With r²SCAN, we obtain for T′-phase lanthanum cuprate (+1.6% biaxial strain in the (100) plane, other dimensions held) a density of states N(E) averaged over approximately EF ± 0.2 eV of 0.110 states/eV per atom, an E_strain of 6.070 meV atom⁻¹ and an average in-plane normal stress (+ tensile, − compressive) of 4.432 GPa.

Calculations on Cu5AgAu4 [#47] with r²SCAN yield an average partial charge on copper by Bader partitioning of 0.31 e, an average partial charge on silver by Bader partitioning of -0.05 e and an average partial charge on gold by Bader partitioning of -0.38 e.

Calculations on Sc4Mg3Cu [#123] with r²SCAN yield an interband contribution to ε2 at 0.5 eV of 58, an interband contribution to ε2 at 0.75 eV of 44, an interband contribution to ε2 at 1 eV of 38, an interband contribution to ε2 at 1.25 eV of 23, an interband contribution to ε2 at 1.5 eV of 17 and an interband contribution to ε2 at 2 eV of 12.

Calculations on bismuth disulfide (BiS2) [#4] with r2SCAN and r2SCAN+rVV10 yield a refractive index for light polarized along the b axis of 3.386, a refractive index for light polarized along z of 3.402 and a n (E ∥ a) of 3.625.

Calculations on Nb3S4 [#12] with r²SCAN yield a mean Nb Bader volume of 13.5 Å³ and a mean S Bader volume of 21.4 Å³.

Calculations on FrTlS [#62] with r2SCAN+rVV10 yield a heat of formation of -0.88 eV per atom.

Calculations on ScZnSb2 [#8] with r²SCAN yield an interband contribution to ε2 at 0.5 eV of 47, an interband contribution to ε2 at 0.75 eV of 37, an interband contribution to ε2 at 1 eV of 31, an interband contribution to ε2 at 1.25 eV of 26, an interband contribution to ε2 at 1.5 eV of 22 and an interband contribution to ε2 at 2 eV of 22.

With r2SCAN+U, we obtain for MgMnV(PO4)2F2 [P1] a hole effective mass mh* at 5° to the [11−1] axis of 4.2 mₑ and a hole effective mass mh* at 4° to the [1−10] axis of 18 mₑ.

With r²SCAN, we obtain for a neutral Ag vacancy in Sr3Ag2As3 [Cmcm] a change in net magnetic moment per vacancy of 0.00 μ_B.

With r2SCAN+rVV10, we obtain for the (230) surface of Li2CdGeS4 [Pmn21] a surface formation energy of 0.44 J/m^2.

With PBEsol, we obtain for Al2AgAuO4 [P-6m2] an electron band mass of 0.54 mₑ.

With r²SCAN, we obtain for V2FeRu3 [#123] an electric field gradient Vzz at V of 0.84 ×10²¹ V/m², an asymmetry parameter of the electric field gradient at V of 0.00, a magnitude of e²qQ/h at the V site of 1.06 MHz, a highest V NQR frequency of 0.227 MHz, an electric field gradient Vzz at Fe of -0.16 ×10²¹ V/m² and an asymmetry parameter of the electric field gradient at Fe of 0.00.

Calculations on CdZn6S7 [R3m] (+5.4% shear strain between [11-20] and [0001]) with HSE06 (remark: without LO-TO splitting) yield a maximum zone-center phonon frequency (no LO-TO splitting) of 345 cm⁻¹.

Calculations on Rh3V2O10 [#136] (double counting: following, bands: pbesol, kelvin: 600) with PBEsol+DMFT at 600 K, paramagnetic (remark: with its metals' d counts shifted unequally) yield a DMFT mass enhancement 1/Z of 1.22 and a DMFT electronic specific heat coefficient per formula unit of 19.7 mJ/(mol K²).

With MACE-MPA-0 (machine-learned potential), we obtain for GaAl2P3 [P3m1] (-0.8% uniaxial strain along [0001]) (remark: without LO-TO splitting) a maximum zone-center phonon frequency (no LO-TO splitting) of 440 cm⁻¹.

With r2SCAN+rVV10, we obtain for BaCuSiTe3 [#7] a tellurium 5s band centre (filled states only, valence band top at zero) of -10.76 eV, a 5p-projected electron count per Te site in the occupied bands of 4.7 and a tellurium 5p band centre (filled states only, valence band top at zero) of -2.26 eV.

Calculations on Y2MgIr2 [#71] with r²SCAN yield an Y 4d partial density of states at the Fermi level per eV per Y atom of 0.49 and an Ir 5d partial density of states at the Fermi level per eV per Ir atom of 0.33.

Calculations on SrMgSbI [#166] with r2SCAN+rVV10 yield a ΔE_hull of 8 meV atom⁻¹, a crystal binding energy relative to isolated atoms of 3.31 eV per atom, a density of 4.20 g/cc and an energy of formation including the spin-orbit interaction of -1.296 eV per atom.

Calculations on a-Sb–Te (47 at.% Sb and 53 at.% Te) with r2SCAN+rVV10 (remark: a learned potential made the glass) yield a density of 5.901 g/cc, a Young's modulus E of 20.396 GPa, a CN_avg of 2.667, an average distance between bonded atoms of 2.889 Å and an E_form of 0.021 eV per atom.

With r²SCAN, we obtain for CaLaAl3O7 [Cmm2] a magnitude of e²qQ/h at the La site of 93.7 MHz and a highest La NQR frequency of 20.1 MHz.

With r2SCAN+rVV10, we obtain for La8Sb3PTe4 [#166] (remark: metallic, and in good metals electrons carry most of the heat) a Pugh's ductility index (B/G) of 1.84, a longitudinal wave speed cL of 4.08 km s⁻¹, a speed of sound (transverse waves) of 2.29 km s⁻¹, a mean sound speed of 2.55 km s⁻¹, a θD of 235 K and a lower limit of lattice thermal conductivity of 0.46 W/mK.

With HSE06, we obtain for zinc-blende SiGe [F-43m] (+1.2% uniaxial strain along [001]) a density of 3.888 g/cc, a mean NN distance of 2.408 Å, a shortest Ge nearest-neighbour distance of 2.408 Å, a d_max from Ge to its first coordination shell of 2.408 Å and a mean transverse strain ε_trans of -0.306 %.

Calculations on Ag2SnTe3 [#36] with r²SCAN (remark: without LO-TO splitting) yield a maximum zone-center phonon frequency (no LO-TO splitting) of 193 cm⁻¹.

With PBEsol, we obtain for Sc4C2SbTe [#187] (remark: without LO-TO splitting) a maximum zone-center phonon frequency (no LO-TO splitting) of 516 cm⁻¹.

With r2SCAN+U, we obtain for AuV2O6 [#72] an Au spin moment magnitude (with SOC) of 0.34 μ_B.

With LAK, we obtain for Sc4P3Se [#139] a V/N of 19.6 Å³/atom.

Calculations on palladium ditelluride (PdTe2) [#205] with PBEsol (remark: doubtful: the k-mesh, or the interpolation on it, may be too coarse) yield an αV/3 (300 K) of 11.19 ppm/°C and a Grüneisen constant γ at 300 K of 1.714. In experiments on PdTe2 (Cd(OH)2 (C6) type, P-3m1), the linear thermal expansion coefficient is 30 10⁻⁶/K (along c, 293 to 557 K, high-temperature X-ray diffraction).

With r2SCAN with HSE06 band edges, we obtain for Al_{i} in Ba3AlF9 [#62] (in the growth that favours it most) (remark: further charges may be stable) a defect formation energy at the valence band maximum (q = -3) of 26.37 eV.

Calculations on Ni5AlSi [#123] with r²SCAN yield a free-carrier plasma energy without interband screening of 3.98 eV, a smallest principal Drude plasma energy ħω_p of 3.76 eV, a position of the lowest plasmon resonance of 17.85 eV, a −ε′/ε″ (633 nm) of 0.59, an opaque-surface solar absorptance α_sol of 36 % and a VLT (10 nm film) of 25 %.

With PBEsol, we obtain for the (100) face of SrCaZnP2 [#36] (8.2 Å film) a surface EA of 2.90 eV.

Calculations on HgAu2O4 [#88] with r²SCAN yield a V/N of 13.2 Å³/atom.

With r²SCAN, we obtain for KTlIn2Cl4 [#10] an average K-site bond length (6 nearest neighbors) of 3.150 Å.